DFT results

With r2SCAN meta-GGA, we obtain for Na2RhF6 in P42/mnm a shortest Rh–F distance of 1.90 Å and a shortest Na–F distance of 2.23 Å.
With r2SCAN meta-GGA, we obtain for a neutral vacant magnesium site in beta-NaFeO2-type magnesium tin nitride (Mg-rich) an E_form of 7.19 eV.
Calculations on Ca₂Cd₃Se₄Te in Cm (+2.25% uniaxial strain along [100]) with DFT (PBEsol) yield a lowest zone-center optical phonon frequency (negative if imaginary) of 34.77 cm^-1.
With r2SCAN+D4, we obtain for germanium(II) telluride in Cmc2₁ a formation energy per atom of 0.07 eV atom⁻¹. Measurements on GeTe (R3m) find a formation enthalpy of -32.64 kJ/mol, or -0.16912 eV/atom (298 K).
With HSE06 hybrid DFT, we obtain for Mg₃Pd₄Ga₂ in P3̄m1 an average volume per atom of 15.6 A^3/atom.
Calculations on KNp₂Cl₈ in P1̄ with r2SCAN+rVV10 yield a magnetic moment of 0.64 μB per atom.
Calculations on gallium(III) antimonide in P4₂/mnm with r2SCAN+rVV10 yield a mean Bader effective charge QB of Ga of 0.38 e and a mean Bader effective charge QB of Sb of -0.38 e.
Calculations on HfZrW₄ in F4̄3m with r2SCAN meta-GGA yield an interband part of Im ε(ω) at a photon energy of 3 eV of 19 and an interband part of Im ε(ω) at a photon energy of 5 eV of 11.
Calculations on AuAsO₃ in C2/m with HSE06 with spin–orbit coupling yield an intrinsic electrical conductivity divided by the relaxation time at room temperature of 0.0043 ×10¹⁸ per Ω m s, an intrinsic electrical conductivity divided by the relaxation time at 600 K of 0.20 ×10¹⁸ per Ω m s and an intrinsic electrical conductivity divided by the relaxation time at 900 K of 0.90 ×10¹⁸ per Ω m s.
Calculations on Si2Te2I in P-1 with DFT-LDA (remark: doubtful: it includes the strain energy of another functional's geometry) yield a formation energy per atom of -0.14 eV atom⁻¹.
Calculations on LuCuGa in P6₃/mmc with PET-OMAD-S (machine-learned potential) yield a lowest zone-center optical phonon frequency (negative if imaginary) of -51.49 cm^-1.
With r2SCAN meta-GGA, we obtain for Ba₉Te₂Se in C2/m a lowest zone-center optical phonon frequency (negative if imaginary) of 14.76 cm^-1.
With DFT-LDA, we obtain for zinc incorporated on the platinum sublattice in L12 Pt₃Sn in Pm3̄m (1 in 24) a DOS near EF (about ±0.4 eV) of 0.331 states/eV per atom.
Calculations on BeCdSi₂P₄ in I4̄ (at 600 K) with r2SCAN meta-GGA yield a 100 × F_cubic/F_harmonic at classical thermal displacements of 21, a 4ph percentage of the scattering rate of heat-carrying modes of 11 and a coherence contribution to lattice thermal conductivity in percent of 2.
Calculations on Nb2IrPd in P4/mmm with r2SCAN meta-GGA yield a calculated band-gap energy of 0.00 eV.
With r2SCAN meta-GGA, we obtain for a LaPd₂In(0001) slab in P6₃/mmc (Pd termination above In) a workfunction of 4.27 eV.
With r2SCAN with HSE06 band edges, we obtain for a native oxygen interstitial in sanbornite (barium disilicate) a (2+/1+) charge transition level below the CBM of 6.41 eV, a (1+/0) charge transition level above the VBM of 1.28 eV, a (1+/0) charge transition level below the CBM of 5.32 eV, a (0/1-) charge transition level above the VBM of 3.06 eV and a (0/1-) charge transition level below the CBM of 3.55 eV.
Calculations on Ba₂SrO₃ in Fddd with HSE06 hybrid DFT yield a calculated smallest direct gap of 3.67 eV and a calculated band gap with SOC of 3.64 eV.
Calculations on the fcc Co(100)/tetragonal ZrO₂(001) interface with r2SCAN+rVV10 yield a shortest distance across the interface of 2.03 Å and an interface dipole potential of -0.159 eV.
With r2SCAN+rVV10, we obtain for Li2TeCl6 in P-31m an average volume per atom of 22.0 A^3/atom.
With optB88-vdW, we obtain for the (001) surface of LaPdSn in Pnma (15.8 Å film) a calculated band-gap energy of 0.00 eV.
With r2SCAN+rVV10, we obtain for the tetragonal Mn₂Au(001)/rhombohedral AgScO₂(011̄2) interface a shortest distance across the interface of 1.95 Å and an interface dipole potential of 0.58 eV.
With HSE06 with spin–orbit coupling, we obtain for Al0.875Ga0.125P0.75Sb0.25/Ge on GaAs(110) a VBO (Al₀.₈₇₅Ga₀.₁₂₅P₀.₇₅Sb₀.₂₅ relative to Ge) of -0.983 eV, a calculated energy gap of Al₀.₈₇₅Ga₀.₁₂₅P₀.₇₅Sb₀.₂₅ of 1.556 eV and a calculated energy gap of Ge of 0.711 eV.
Calculations on K₃YI₆ in R3̄ with r2SCAN+rVV10 yield an electric field gradient Vzz at Y of 0.065 ×10²¹ V/m², an EFG asymmetry parameter η at the Y site of 0.00, an electric field gradient Vzz at I of 14.7 ×10²¹ V/m², an EFG asymmetry parameter η at the I site of 0.08, a magnitude of CQ(I) of 244 MHz and a highest ν_NQR(I) of 73.2 MHz.